Computed values

1. BiRuSe (P21/c), Bi vacancy: DD-RSH-CAM (remark: further charges may be stable) transition level above valence band (0/-1) 0.28 eV, transition level below conduction band (0/-1) 0.55 eV
2. HfZr3O8 (P1), Al on Hf's site: HSE transition level above valence band (+1/-1) 1.35 eV, transition level below conduction band (+1/-1) 4.21 eV
3. Bi2Si3O9 (P63/m), Sn on Bi's site: HSE transition level above valence band (+1/0) 1.91 eV, transition level below conduction band (+1/0) 3.17 eV, transition level above valence band (0/-1) 2.30 eV, transition level below conduction band (0/-1) 2.79 eV
4. β-Si₃N₄, germanium–germanium defect pair (Ge_Si–Ge_Si): PBE0 transition level above valence band (0/-2) 5.05 eV
5. Bi2PdZrO6 (C2), O vacancy, site 4c at 0.09 0.2 0.3: r²SCAN with HSE06 band edges (remark: further charges may be stable) transition level above valence band (+2/0) 1.48 eV, transition level below conduction band (+2/0) 1.14 eV
6. WO₃ (P4̄2₁m, No. 113), fluorine dopant on an oxygen site (F_O), Wyckoff position 4e at (0.24, 0.74, 0.51): HSE (remark: further charges may be stable; The perfect crystal gains by a distortion that a defect or a carrier set off in another calculation, so it is probably unstable at 0 K, and these numbers are for the undistorted form) transition level above valence band (+1/0) 2.47 eV, transition level below conduction band (+1/0) 0.01 eV
7. InAsS3 (Cmc21), S on In's site: HSE (remark: further charges may be stable) transition level above valence band (+1/0) 1.50 eV, transition level below conduction band (+1/0) 0.00 eV
8. InAsSe3 (Cmc21), N on Se's site, site 4a at 0 0.42 0.32: r²SCAN+rVV10 with HSE06 band edges transition level above valence band (0/-1) 0.01 eV, transition level below conduction band (0/-1) 1.21 eV
9. Ga₂SbAs (I4̄2d, No. 122), magnesium dopant on a gallium site (Mg_Ga): HSE transition level above valence band (0/-1) 0.01 eV, transition level below conduction band (0/-1) 1.05 eV
10. O₅₇.₁₄Al₂₈.₅₇Mg₁₄.₂₉ glass, fluorine dopant on an oxygen site (F_O), mean across sites: HSE (remark: this method failed its lab check; a learned potential made the glass; the carrier often lies away from the defect) transition level above valence band (+1/-1) 4.74 eV, transition level below conduction band (+1/-1) 0.43 eV
11. B-Ta₂O₅, interstitial copper (Cuᵢ): r²SCAN with HSE06 band edges (remark: further charges may be stable) transition level above valence band (+3/+2) 1.34 eV, transition level below conduction band (+3/+2) 3.35 eV, transition level above valence band (+2/+1) 2.39 eV, transition level below conduction band (+2/+1) 2.30 eV, transition level above valence band (+1/0) 4.66 eV, transition level below conduction band (+1/0) 0.03 eV
12. TiNaCsO₃ (Cmcm, No. 63), native oxygen interstitial (Oᵢ): HSE transition level above valence band (+1/0) 1.03 eV, transition level below conduction band (+1/0) 4.13 eV, transition level above valence band (0/-1) 3.13 eV, transition level below conduction band (0/-1) 2.03 eV, transition level above valence band (-1/-2) 3.32 eV, transition level below conduction band (-1/-2) 1.84 eV
13. SrB₂S₄ (P2₁/c, No. 14), vacancy on the boron sublattice (V_B), Wyckoff position 4e at (0.47, 0.58, 0.57): HSE transition level above valence band (-1/-3) 2.29 eV, transition level below conduction band (-1/-3) 1.53 eV
14. α-Ga2O3 (R-3c), Si on Ga's site: HSE (remark: further charges may be stable) transition level above valence band (+1/0) 4.60 eV, transition level below conduction band (+1/0) 0.02 eV [expt.: Ga2O3 (β, C2/m): defect level below the conduction band 28.5 meV, or 0.0285 eV (single crystal, for Si, donor, Si concentration 1.43e17 cm-3, temperature-dependent Hall effect), defect level below the conduction band 31 meV (single crystal, for Si, donor, Si concentration 1.4e17 cm-3, temperature-dependent Hall effect)]
15. AgCu2PS4 (Pmn21, orthorhombic), Nd replacing Ag: r²SCAN with HSE06 band edges (remark: further charges may be stable; 4f levels left out) transition level above valence band (+2/0) 1.16 eV, transition level below conduction band (+2/0) 1.26 eV
16. SrSn₂Cl₆·5H₂O (C2/c, No. 15), fluorine dopant on an oxygen site (F_O), Wyckoff position 4e at (0, 0.22, 0.25): DD-RSH-CAM transition level above valence band (+1/-1) 3.12 eV, transition level below conduction band (+1/-1) 3.04 eV
17. AlGaP₂ (R3m, No. 160), native aluminum interstitial (Alᵢ): r²SCAN with HSE06 band edges (remark: further charges may be stable) transition level above valence band (+1/0) 2.21 eV, transition level below conduction band (+1/0) 0.05 eV
18. O₆₀In₄₀ glass, carbon dopant on an oxygen site (C_O), mean across sites: r²SCAN (remark: the same calculation in HSE06 failed its lab check; a learned potential made the glass) transition level above valence band (-1/-2) 1.90 eV
19. WYN₃ (C2/c, No. 15), native tungsten interstitial (Wᵢ): r²SCAN with HSE06 band edges (remark: further charges may be stable) transition level above valence band (+2/+1) 1.87 eV, transition level below conduction band (+2/+1) 1.50 eV, transition level above valence band (+1/0) 2.24 eV, transition level below conduction band (+1/0) 1.13 eV
20. wurtzite GaN (P6₃mc, No. 186), iron–silicon defect pair (Fe_Ga–Si_Ga): HSE transition level above valence band (+1/0) 2.18 eV, transition level below conduction band (+1/0) 1.01 eV
21. FeOCl-type TiNI, native titanium interstitial (Tiᵢ): r²SCAN+rVV10 with HSE06 band edges (remark: further charges may be stable) transition level above valence band (+1/0) 0.54 eV, transition level below conduction band (+1/0) 0.01 eV
22. Ga₅As₃Se₃ (Pmm2, No. 25), vacancy on the selenium sublattice (V_Se), at (0, 0.5, 0.76) on the 1b Wyckoff position: HSE transition level above valence band (+2/0) 0.06 eV, transition level below conduction band (+2/0) 1.41 eV, transition level above valence band (0/-1) 1.25 eV, transition level below conduction band (0/-1) 0.22 eV
23. Sr3Te2S (I4/mmm), Sm on Sr's site, site 4e at 0 0 0.34: HSE (remark: further charges may be stable; 4f levels left out) transition level above valence band (+1/0) 2.48 eV, transition level below conduction band (+1/0) 0.03 eV
24. ZrHfO₄ (Pc, No. 7), lanthanum–vacancy defect pair (La_Zr–V_O), ordered alloy: r²SCAN transition level above valence band (+2/+1) -0.20 eV, transition level above valence band (+1/0) 3.15 eV, transition level above valence band (0/-1) 3.80 eV, transition level above valence band (-1/-3) 4.39 eV